Simulation summary

When hexagonal La2YMg6 (space group No. 191) is calculated with r²SCAN, the width of hyperbolic range is 0.00 eV and the mean interband ε2 from 800 to 2500 nm is 46. We ran r²SCAN+rVV10 on Ba3ZrS5 (space group I4/mcm) and found that its bulk over shear modulus is 1.71, its longitudinal sound speed is 4.15 km/s, its transverse sound speed is 2.38 km/s, its mean sound speed is 2.64 km/s, its Debye temperature is 257 K and its minimum lattice thermal conductivity is 0.53 W/(m K). We ran HSE06+SOC on electrons in ScInSe3 (space group Cmc21) and found that its Seebeck coefficient at 300 K (doping 1e+18 per cm³) is -541 μV/K, its Seebeck coefficient at 300 K (doping 1e+19 per cm³) is -343 μV/K, its Seebeck coefficient at 300 K (doping 1e+20 per cm³) is -151 μV/K and its Seebeck coefficient at 300 K (doping 1e+21 per cm³) is -23 μV/K. We ran r²SCAN on tetragonal Mg2CdZn2S5 (space group No. 119) and found that its powder d is 5.00 pm/V, its largest d with pump and harmonic polarised alike is 6.83 pm/V and its Miller ratio is 0.099 pm/V. When orthorhombic Tl2Cu2GeTe4 (space group No. 42) is calculated with r²SCAN+rVV10, the calculated band gap is 0.00 eV. We ran r²SCAN+rVV10 on TlGa13Te20 (space group R3) and found that its bulk modulus is 26 GPa. We ran PET-OMat-S (machine-learned potential) on orthorhombic Fe2Ni5Pd5 (space group No. 25) (Pmm2 order with 67% unlike pairs) and found that its energy of formation is -0.04 eV/atom. When orthorhombic Ba2Mg2B2TeO10 (space group No. 64) is calculated with r²SCAN, the electron mass (along a) is 0.61 m_e, the electron mass (along b) is 0.73 m_e and the electron mass (along c) is 0.74 m_e. We ran r²SCAN+rVV10 on the (001) surface of LiYAsH (space group P4/nmm) and found that its surface energy is 1.11 J/m2. We ran r²SCAN on Ca6Ga2Sn (space group Immm) and found that its energy above hull is 44 meV/atom, its cohesive energy is 2.86 eV/atom, its density is 2.97 g/cm³ and its formation energy with spin-orbit coupling is -0.482 eV/atom. When monoclinic BaLaAgS3 (space group No. 12) is calculated with r²SCAN+rVV10, the field gradient Vzz (La) is 2.58 ×10²¹ V/m², the field gradient's asymmetry (La) is 0.99, the quadrupole coupling size (La) is 12.8 MHz and the highest NQR line (La) is 2.46 MHz. When orthorhombic Mn2CoGa (space group No. 44) (at 600 K) is calculated with r²SCAN, the frequency below which heat is carried (50%) is 115 cm-1 and the frequency below which heat is carried (90%) is 204 cm-1.